Simulation summary

ZnO in R3m, no. 160; DFT-PBEsol; unit cell volume (hexagonal axes) 211.9 Å³; number of atoms in the cell 18; volume per atom 11.77 Å³
CaNb2Pt2 in Fmmm, no. 69; BEEF-vdW; unit cell volume 419.8 Å³; number of formula units Z 4; volume per atom 20.99 Å³
ZrTaC2 in R-3m; PET-OMat-S (machine-learned potential); unit cell volume (hexagonal axes) 289.5 Å³; number of atoms in the cell 24
TlIn3ZrTe4 in P-1, no. 2; DFT-PBEsol; unit cell volume (Z = 2) 541.7 Å³; volume per atom 30.10 Å³
phenakite (Be2SiO4); r2SCAN+rVV10; unit cell volume (hexagonal axes, 126 atoms) 1104 Å³
L21 ScAg2In; DFT-r2SCAN; unit cell volume 306.2 Å³; number of atoms in the cell 16
Cu2MgSiSe2S2 in C2, no. 5; DFT-r2SCAN; unit cell volume 322.9 Å³; number of atoms in the cell 16
rock-salt TiC in Fm-3m; SevenNet-0 (machine-learned potential); unit cell volume 81.48 Å³; number of formula units Z 4
K3Ce3PuO8 in R-3m, no. 166; r2SCAN+U; unit cell volume (hexagonal axes) 854.1 Å³; number of atoms in the cell 45; volume per atom 18.98 Å³
MoRh2Zn in Pmmm, no. 47; r2SCAN+SOC; unit cell volume 56.23 Å³; number of atoms in the cell 4
BaSrGeAs2 in P21; DFT-PBEsol; unit cell volume (20 atoms) 574.4 Å³
Na2Ni3O4 in Immm, no. 71; DFT (LDA); unit cell volume (Z = 2) 175.7 Å³
K4SeSO6 in P3m1, no. 156; r2SCAN+D3(BJ); unit cell volume 215.7 Å³; number of formula units Z 1; volume per atom 17.97 Å³
YAgSSe in Cmm2, no. 35; DFT-PBEsol; unit cell volume (Z = 4) 354.8 Å³; volume per atom 22.17 Å³
LaLuO2S in P3m1; DFT-PBE; unit cell volume 109.7 Å³; number of formula units Z 1
TaWNbRu in F-43m; MACE-MPA-0 (machine-learned potential); unit cell volume (16 atoms) 261.7 Å³; volume per atom 16.36 Å³
Al5PAs3Sb in Cm; DFT-PBEsol; unit cell volume (20 atoms) 470.9 Å³
Cs4CdBiP in R3m; DFT-PBE; unit cell volume (hexagonal axes, 21 atoms) 1121 Å³
Ag2In in Cm, no. 8; PET-OMat-S (machine-learned potential); unit cell volume 236.8 Å³; number of formula units Z 4; volume per atom 19.74 Å³
Y6Si3TeS2 in C2/m, no. 12; DFT-HSE06; unit cell volume 582.6 Å³; number of atoms in the cell 24
ScTi2B2N2 in R-3m, no. 166; DFT-r2SCAN; unit cell volume (hexagonal axes) 400.7 Å³; number of atoms in the cell 42; volume per atom 9.540 Å³
ZrFePt6 in P4/mmm; DFT-r2SCAN; unit cell volume (8 atoms) 123.8 Å³
MgYAu2 in Fm-3m; SCAN+rVV10; unit cell volume 316.7 Å³; number of formula units Z 4
TiCu2Al2 in I4/mmm, no. 139; DFT-PBEsol; unit cell volume 139.5 Å³; number of formula units Z 2; volume per atom 13.95 Å³
Pb2SnBr6 in R-3m, no. 166; rVV10; unit cell volume (hexagonal axes, 27 atoms) 951.6 Å³
ZrNbTc2 in P4/mmm; DFT-r2SCAN; unit cell volume (4 atoms) 67.12 Å³; volume per atom 16.78 Å³
Dy3Mn2Co7 in R-3m, no. 166; DFT-r2SCAN; unit cell volume (hexagonal axes, 36 atoms) 539.3 Å³
CuHgO2 in P3m1; RPBE; unit cell volume 60.67 Å³; number of atoms in the cell 4
ZrSi2N4 in R3m, no. 160; GFN1-xTB (tight binding) (remark: doubtful: it relaxed to a cell whose proportions differ from the given one's by over 8%); unit cell volume (hexagonal axes) 428.8 Å³; number of atoms in the cell 42
gray tin (Sn); revTPSS; unit cell volume 280.4 Å³; number of atoms in the cell 8
Ca2InPN4 in Pmn21; DFT-PBEsol; unit cell volume 226.5 Å³; number of formula units Z 2; volume per atom 14.16 Å³
Li2Ca2Br3Cl3 in P1, no. 1; SevenNet-0 (machine-learned potential); unit cell volume 270.3 Å³; number of formula units Z 1